Experimental results

formula & method & Sommerfeld coefficient [×10⁻⁴ k_B/K per atom] \\
\hline
Al63.5Cu24.5Fe12 (icosahedral quasicrystal, Mackay-type) & experiment & 0.37 \\
Al64Cu20Ru15Si1 (icosahedral quasicrystal, Mackay-type) & experiment & 0.25 \\
Hf11Nb33Ta34Ti11Zr11 (Im-3m) & experiment & 9.5 \\
Al70.5Pd21Re8.5 (icosahedral quasicrystal) & experiment & 0.13 \\
Ni73.75Al26.25 (Pm-3m, Cu3Au type, zero field, fit with T^2 ln T spin-fluctuation term) & experiment & 7.93 \\
Mg42Y8Zn50 (F-type icosahedral quasicrystal) & experiment & 0.76 \\
Al64Cu20Ru15Si1 (icosahedral quasicrystal) & experiment & 0.25 \\
Ca65Al35 (amorphous) & experiment & 2.09 \\